According to PBEsol+DMFT, SrNi2Mg3 (P6/mmm, No. 191) has an electronic specific heat coefficient Cel/T of 7.680 mJ/(mol K²).
At the PBEsol+DMFT level, TiAu4Zn3 (Cmmm) shows an electronic specific heat coefficient Cel/T of 11.168 mJ/(mol K²).
According to PBEsol+DMFT, the (100) surface of FeIr2 (C2/m) (4.7 Å film) (remark: not the ground state) has an electronic specific heat coefficient Cel/T of 27.390 mJ/(mol K²).
At the PET-MAD, harmonic, at constant volume, on a structure that the potential relaxed and DFT didn't level, BaPdAl2O5 (C2) shows a harmonic vibrational heat capacity at T = 298 K using a machine-learning force field (MLFF) of 162.9 J/(mol K).
At the r2SCAN level, LaCu2Al10 (Fmmm, No. 69) shows a distance to the convex hull of 40 meV per atom, a cohesive energy per atom of 3.88 eV atom⁻¹, a total DOS at the Fermi energy of 0.40 per eV per atom, a bare Sommerfeld coefficient of 12.2 mJ/(mol K²) and a theoretical density of 4.09 g cm⁻³.
At the r2SCAN level, Sc6PtAg5 (Immm, No. 71) shows a distance to the convex hull of 11 meV per atom, a cohesive energy per atom of 4.14 eV atom⁻¹, a total DOS at the Fermi energy of 0.66 per eV per atom, a bare Sommerfeld coefficient of 18.6 mJ/(mol K²), a theoretical density of 7.13 g cm⁻³ and a formation energy per atom including spin-orbit coupling of -0.458 eV atom⁻¹.
According to PBEsol+DMFT, LaTi5Al4 (P4/mmm, No. 123) has an electronic specific heat coefficient Cel/T of 33.74 mJ/(mol K²).
According to r2SCAN, Sc3Si5 (P-62m, No. 189) has a distance to the convex hull of 26 meV per atom, a cohesive energy per atom of 5.05 eV atom⁻¹, a total DOS at the Fermi energy of 0.40 per eV per atom, a bare Sommerfeld coefficient of 7.52 mJ/(mol K²) and a theoretical density of 3.42 g cm⁻³.
According to PBEsol, RuB (Immm) has a lowest q = 0 optical phonon frequency ν_opt (minus sign if imaginary) of 205.3 cm⁻¹, a direction-averaged CLTE at 300 K of 5.244 10⁻⁶/K, a mode-averaged Grüneisen parameter at T = 300 K of 1.596, a CP(T = 300 K) of 37.30 J/(mol K) and an absolute entropy at 298.15 K of 33.54 J/(mol K).
At the PET-OMAD-S (machine-learned potential) level, FeTi (R-3m, No. 166) shows a direction-averaged CLTE at 300 K of 9.084 10⁻⁶/K, a mode-averaged Grüneisen parameter at T = 300 K of 1.680, a CP(T = 300 K) of 45.62 J/(mol K) and an absolute entropy at 298.15 K of 49.86 J/(mol K). In experiments on FeTi (Pm-3m), the heat capacity is 46.75 J/(mol K) (298 K) and the standard entropy is 52.7 J/(mol K).
At the r2SCAN level, Y4NiSe3 (Cmmm) shows a distance to the convex hull of 45 meV per atom, a cohesive energy per atom of 5.20 eV atom⁻¹, a total DOS at the Fermi energy of 0.50 per eV per atom, a bare Sommerfeld coefficient of 9.44 mJ/(mol K²) and a theoretical density of 5.68 g cm⁻³.
According to PBEsol+DMFT, Ru2Ni3 (Immm, No. 71) has an electronic specific heat coefficient Cel/T of 20.320 mJ/(mol K²).
At the r2SCAN+rVV10 level, KHg2O2I (P6222, No. 180) shows a CV,m at 50 K of 68.4 J/(mol K), a CV,m at 100 K of 96.6 J/(mol K), a CV,m at 200 K of 120.0 J/(mol K), a CV,m at 298 K of 132.0 J/(mol K), a CV,m at 600 K of 144.6 J/(mol K) and a CV,m at 1000 K of 147.6 J/(mol K).
According to r2SCAN+rVV10, BaSr3Bi2O (I4mm, No. 107) has a vibrational entropy at 50 K of 55.3 J/(mol K), a vibrational entropy at 100 K of 134.4 J/(mol K), a vibrational entropy at 200 K of 238.7 J/(mol K), a vibrational entropy at 298 K of 304.5 J/(mol K), a vibrational entropy at 600 K of 424.2 J/(mol K) and a vibrational entropy at 1000 K of 513.1 J/(mol K).
According to r2SCAN, a-W58B37Ta5 (remark: a learned potential made the glass) has a D(EF) of 0.41 per eV per atom and a Sommerfeld parameter γ without mass enhancement of 1.17 ×10⁻⁴ k_B/K per atom.
According to r2SCAN, harmonic, at constant volume, Y3PdO (Cmcm, No. 63) has a harmonic heat capacity CV at 298 K (r2SCAN) of 118.5 J/(mol K).
At the r2SCAN level, Hf2Mn3Ge (P63/mmc, No. 194) shows a distance to the convex hull of 50 meV per atom, a cohesive energy per atom of 4.74 eV atom⁻¹, a total DOS at the Fermi energy of 0.47 per eV per atom, a bare Sommerfeld coefficient of 6.60 mJ/(mol K²), a theoretical density of 10.23 g cm⁻³ and a formation energy per atom including spin-orbit coupling of -0.364 eV atom⁻¹.
According to r2SCAN, Ti2AuC (Cmcm, No. 63) has a distance to the convex hull of 1 meV per atom, a cohesive energy per atom of 5.87 eV atom⁻¹, a total DOS at the Fermi energy of 0.66 per eV per atom, a bare Sommerfeld coefficient of 6.20 mJ/(mol K²), a theoretical density of 9.21 g cm⁻³ and a formation energy per atom including spin-orbit coupling of -0.783 eV atom⁻¹.
According to r2SCAN, TaCoB (P21/m, No. 11) has a distance to the convex hull of 20 meV per atom, a cohesive energy per atom of 6.89 eV atom⁻¹, a total DOS at the Fermi energy of 0.36 per eV per atom, a bare Sommerfeld coefficient of 2.58 mJ/(mol K²), a theoretical density of 12.84 g cm⁻³ and a formation energy per atom including spin-orbit coupling of -0.596 eV atom⁻¹.
At the r2SCAN level, CaRuBN (P4/nmm, No. 129) shows a distance to the convex hull of 102 meV per atom, a cohesive energy per atom of 5.63 eV atom⁻¹, a total DOS at the Fermi energy of 0.40 per eV per atom, a bare Sommerfeld coefficient of 3.80 mJ/(mol K²) and a theoretical density of 5.32 g cm⁻³.
At the r2SCAN level, La2Pd4CuGa3 (P-4m2, No. 115) shows a distance to the convex hull of 23 meV per atom, a cohesive energy per atom of 4.44 eV atom⁻¹, a total DOS at the Fermi energy of 0.59 per eV per atom, a bare Sommerfeld coefficient of 14.0 mJ/(mol K²) and a theoretical density of 8.39 g cm⁻³.
According to r2SCAN, HoRh2B2C (I4/mmm, No. 139) has a distance to the convex hull of 3 meV per atom, a total DOS at the Fermi energy of 0.33 per eV per atom, a bare Sommerfeld coefficient of 4.68 mJ/(mol K²) and a theoretical density of 9.21 g cm⁻³.
According to PBEsol+DMFT, SrNiP (P-6m2, No. 187) has an electronic specific heat coefficient Cel/T of 4.974 mJ/(mol K²).
According to PBEsol+DMFT, Sc3TiSn2N2 (P3m1, No. 156) has an electronic specific heat coefficient Cel/T of 8.048 mJ/(mol K²).